DFT results

Crystal, Space group, Theory, Remark, Pugh ratio (K/G), Compressional wave velocity [km s⁻¹], Speed of sound (transverse waves) [km s⁻¹], Debye velocity [km s⁻¹], Characteristic Debye temperature Θ [K], "κ_L,min [W m-1 K-1]"
VNi3Ir, Cm, DFT-r2SCAN, "metallic, and in good metals electrons carry most of the heat", 2.32, 5.73, 3.00, 3.36, 440, 1.3
double perovskite MnNiY2O6, -, r2SCAN+U, -, 2.08, 7.32, 3.96, 4.42, 594, 1.7
Pt2CuB, Cmcm, DFT-r2SCAN, "metallic, and in good metals electrons carry most of the heat", 3.73, 4.52, 2.01, 2.26, 291, 0.89
AuPd9Fe2, P4/mmm, DFT-r2SCAN, "metallic, and in good metals electrons carry most of the heat", 2.99, 4.71, 2.26, 2.54, 309, 0.85
RuCoMgGe, F-43m, DFT-r2SCAN, "metallic, and in good metals electrons carry most of the heat", 1.76, 5.77, 3.28, 3.65, 460, 1.2
RuMgB, Fddd, DFT-r2SCAN, "metallic, and in good metals electrons carry most of the heat", 2.65, 6.62, 3.32, 3.72, 470, 1.3
V2Te9, C2/c, r2SCAN+rVV10, -, 1.90, 2.24, 1.25, 1.39, 131, 0.26
Cd2Mg2TeSe3, C2, r2SCAN+rVV10, -, 3.24, 3.86, 1.81, 2.04, 198, 0.44
BaSn2S4, Pnma, r2SCAN+rVV10, -, 4.38, 3.35, 1.40, 1.59, 150, 0.34
CeAgCs2Br6, Fm-3m, r2SCAN+U, -, 2.81, 2.80, 1.37, 1.54, 137, 0.27
LiBiI4, P2/m, r2SCAN+rVV10, -, 1.89, 2.17, 1.21, 1.35, 120, 0.23
melilite-type Be2Sm2GeO7, -, DFT-r2SCAN, -, 1.89, 6.75, 3.76, 4.18, 554, 1.6
GaIrRuSc, Pmmm, DFT-r2SCAN, "metallic, and in good metals electrons carry most of the heat", 2.28, 5.24, 2.76, 3.08, 373, 0.99
WCo2Ru, P4/mmm, DFT-r2SCAN, "metallic, and in good metals electrons carry most of the heat", 1.63, 5.76, 3.34, 3.71, 476, 1.3
RbNbO3, P-1, DFT-r2SCAN, -, 2.07, 4.14, 2.24, 2.50, 287, 0.71
SrIrGa, P4/nmm, DFT-r2SCAN, "metallic, and in good metals electrons carry most of the heat", 1.34, 3.33, 2.04, 2.25, 233, 0.50
V2CrGe, P42/mmc, DFT-r2SCAN, "metallic, and in good metals electrons carry most of the heat", 1.44, 6.49, 3.89, 4.30, 546, 1.4
SnNiCe, Pnma, DFT-r2SCAN, "metallic, and in good metals electrons carry most of the heat", 2.53, 3.69, 1.88, 2.10, 225, 0.53
CuRbC2, P42/mmc, DFT-r2SCAN, -, 2.21, 4.16, 2.21, 2.47, 252, 0.56
PtIr2RhLa6, R3, DFT-r2SCAN, "metallic, and in good metals electrons carry most of the heat", 2.65, 2.98, 1.50, 1.68, 160, 0.34
C12H30N2O14, P-1, r2SCAN+rVV10, -, 2.29, 3.59, 1.89, 2.11, 313, 1.0
Pt3Fe, P63/mmc, DFT-r2SCAN, "metallic, and in good metals electrons carry most of the heat", 3.33, 4.35, 2.01, 2.27, 275, 0.77
CaGeS3O12, R3c, DFT-r2SCAN, -, 2.20, 6.26, 3.33, 3.72, 467, 1.3
Pa2SrBa3O9, C2, DFT-r2SCAN, -, 2.33, 4.81, 2.51, 2.81, 321, 0.81
CoGeTeO6, P-31c, r2SCAN+U, -, 2.07, 6.46, 3.50, 3.91, 526, 1.5
Ta2Cr2C3, C2/m, DFT-r2SCAN, "metallic, and in good metals electrons carry most of the heat", 1.42, 6.32, 3.81, 4.21, 563, 1.6
Ga4Pd2RhBa, R-3m, DFT-r2SCAN, "metallic, and in good metals electrons carry most of the heat", 2.34, 4.07, 2.12, 2.37, 263, 0.64
LuCo4B4, P42/nmc, DFT-r2SCAN, "metallic, and in good metals electrons carry most of the heat", 2.09, 6.68, 3.61, 4.03, 568, 1.7
Ga5Mn2Sc, I4/mmm, DFT-r2SCAN, "metallic, and in good metals electrons carry most of the heat", 1.37, 5.07, 3.09, 3.41, 407, 1.0
Ba3GeO5, P4/ncc, DFT-r2SCAN, -, 1.64, 4.35, 2.52, 2.80, 321, 0.78
Al3Pt4Mn, R-3m, DFT-r2SCAN, "metallic, and in good metals electrons carry most of the heat", 4.49, 4.26, 1.77, 2.00, 243, 0.73
Bi2LaBaS6, P21/c, r2SCAN+rVV10, -, 1.91, 3.98, 2.21, 2.46, 249, 0.54